| compound | symmetry | case | theory | remark | result |
|---|---|---|---|---|---|
| ZrO2 | - | S migration by the vacancy mechanism, monoclinic, on O's site, paired with a vacancy of O, charge 0 | RPA+ on r2SCAN's orbitals | In HSE06, in the smaller cell, the end of a hop relaxed to below the form that HSE06's barrier counts from, so that barrier may be too low by about 0.1 eV; this method missed its lab check | migration energy Em parallel to [0 1 0] 2.56 eV |
| Pd8Pt2Ga | C2/m | - | r²SCAN | - | elastic stiffness constant C46 -3.9 GPa |
| Pb2ScSbO6 | C2/c | - | r2SCAN + SOC | - | spin-splitting energy ΔE (VB) 0.00 meV; spin-splitting parameter α of the valence band 0.00 eV Å; spin splitting of the conduction band 0.00 meV; conduction-band spin-splitting coefficient α 0.00 eV Å |
| Co2TiSi | Fm-3m | - | r2SCAN + SOC | - | orbital magnetic moment of cobalt with spins along the a axis 0.024 Bohr magnetons; orbital magnetic moment of titanium with spins along the a axis -0.010 Bohr magnetons |
| C12H6CdF2N2O4 | C2/c | - | r2SCAN+rVV10 | - | E_above_hull 282 meV per atom; crystal binding energy relative to isolated atoms 5.30 eV per atom; ρ 2.35 g/cm^3 |
| Co2PdS4 | Imma | - | r²SCAN | - | magnetic moment per atom 0.00 Bohr magnetons per atom |
| Sc2MgIr4Al | P4/mmm | - | r²SCAN | - | mean ε2 over 800–2500 nm (interband only, no Drude term) 18 |
| RhAgCu5Al | Pmm2 | applied [010]–[001] shear of +3.38% | PBEsol+DMFT | - | theoretical band gap 0.00 eV |
| Ca4SbBr5 | C2/m | - | phonons at Γ and the response to a field (r2SCAN+rVV10) | - | AMSET input static dielectric constant ε0 7.5; effective PO phonon energy ħω_PO 26 meV |
| YGaF6 | Fm-3m | - | r2SCAN shifted to the HSE06 gap | - | threshold energy for direct absorption of 10 per micrometer 10.02 eV; optical absorption coefficient for vertical transitions at a wavelength of 589 nm 0.00 per μm; ideal solar cell efficiency for a 0.5 μm thick absorber with direct absorption only 0.0 % |
| GdNiSb | F-43m | - | r²SCAN | may be too low, without LO-TO splitting | largest phonon frequency in the Brillouin zone 178 cm-1 |
| Nb2AlC | R3m | - | r²SCAN | - | atomic volume 14.5 Å3/atom |